Calculated properties

GaAl3B2As6 [P3m1], Si substituting for As (site 3 of 6), 1 in 24 | DSH | computed widest gap near the Fermi level 0.655 eV | computed gap between filled and empty levels 0.000 eV
As<sub>2</sub>O<sub>3</sub> [C2], Pb<sub>As</sub>, substituted fraction x = 1/12 | HSE06+D3(BJ) | computed widest gap near the Fermi level 3.967 eV | computed gap between filled and empty levels 0.000 eV; vs measured: undoped As2O3 (monoclinic, P21/c): band gap = 4.0 eV
Ga7N2P2As3 [P1] | DD-RSH-CAM | computed widest gap near the Fermi level 1.128 eV | computed gap between filled and empty levels 1.128 eV
Mg<sub>3</sub>IrO<sub>6</sub> [R-3] | SCAN+rVV10 (remark: not the ground state) | computed widest gap near the Fermi level 0.507 eV | computed gap between filled and empty levels 0.507 eV
MgGa11B3N3P12 [Cm] | DFT (r2SCAN) | computed widest gap near the Fermi level 1.173 eV | computed gap between filled and empty levels 0.000 eV
AlB<sub>4</sub>N<sub>5</sub> [I-4], neutral Al<sub>B</sub>, 30-atom host supercell | rSCAN | computed widest gap near the Fermi level 4.326 eV | computed gap between filled and empty levels 4.326 eV
NiTa2O6 [P42/mnm], V substituting for Ta, 1 in 8 | DFT-PBEsol | computed widest gap near the Fermi level 0.617 eV | computed gap between filled and empty levels 0.617 eV
Ra2FeTaO6 [Fm-3m] | CAM-B3LYP (remark: not the ground state) | computed widest gap near the Fermi level 5.817 eV | computed gap between filled and empty levels 5.817 eV | largest spin moment on one atom 4.240 μB